DFT results

formula; symmetry; method; remark; result
PI3; #148; rev-vdW-DF2; -; "conventional cell volume (hexagonal axes) 883.2 Å³; number of atoms in the cell 24"
C12H20MgN2; #2; r2SCAN+rVV10; -; cell volume (Z = 2) 611.8 Å³
Ba2CdPb7; #115; PET-OMat-S (machine-learned potential); -; unit cell volume (Z = 1) 369.2 Å³
PbTiO3; P21/m; PET-OMAD-S (machine-learned potential); -; "unit cell volume 154.0 Å³; number of atoms in the cell 10"
CeFeAl3Si; #11; r2SCAN meta-GGA; -; cell volume V (12 atoms) 207.5 Å³
FeSi; #191; HSE06 hybrid DFT; doubtful; "cell volume V (Z = 3) 82.82 Å³; volume per atom 13.80 Å³"
Be5CdTe6; #157; optPBE-vdW; -; "volume of the conventional unit cell 299.6 Å³; number of atoms in the cell 12; volume per atom 24.97 Å³"
HfSnS4; #65; DFT (PBEsol); -; "unit cell volume (12 atoms) 269.9 Å³; volume per atom 22.49 Å³"
matlockite (PbFCl); P4/nmm; WC; -; "unit-cell volume (Z = 2) 118.3 Å³; volume per atom 19.72 Å³"
Mo3N2; Immm; r2SCAN+rVV10; -; "volume of the unit cell 110.5 Å³; number of atoms in the cell 10"
farringtonite Mg3(PO4)2; -; B3LYP; -; "unit-cell volume 325.0 Å³; number of formula units Z 2; volume per atom 12.50 Å³"
TiHf2; #65; r2SCAN meta-GGA; -; "unit cell volume 246.9 Å³; number of atoms in the cell 12"
HfScIr2; #131; CHGNet 0.3.0 (machine-learned potential); -; "conventional cell volume 278.0 Å³; number of atoms in the cell 16"
Ni5O8; #166; r2SCAN+U; -; unit cell volume (hexagonal axes, 39 atoms) 399.8 Å³
HfWSe2Te2; P2/m; DFT (PBEsol); doubtful: it relaxed to a cell whose proportions differ from the given one's by over 8%; cell volume V (6 atoms) 143.2 Å³
Cs2WO2F4; #12; DFT (PBEsol); -; "cell volume (Z = 2) 340.4 Å³; volume per atom 18.91 Å³"
BaSr3Zr4O12; #6; HSE06 hybrid DFT; -; "unit cell volume 280.8 Å³; number of atoms in the cell 20"
WMoO4; #160; r2SCAN+rVV10; -; unit cell volume (hexagonal axes, 18 atoms) 202.0 Å³
WTa4C5; #160; DFT (PBEsol); -; "volume of the unit cell (hexagonal axes) 386.8 Å³; number of formula units Z 3; volume per atom 12.89 Å³"
RbOsF6; R-3m; MS-B86bl; -; "volume of the conventional unit cell (hexagonal axes) 473.3 Å³; number of formula units Z 3"
Ti2RuAl3; #194; r2SCAN meta-GGA; -; "conventional cell volume 184.9 Å³; number of formula units Z 2"
CrP4; #15; r2SCAN meta-GGA; -; cell volume (20 atoms) 310.8 Å³
MgHgSe2; #156; WC; -; "volume of the conventional unit cell 224.4 Å³; number of formula units Z 2"
L12 PtAu3; Pm-3m; EAM (force field); -; "unit cell volume 65.73 Å³; number of atoms in the cell 4"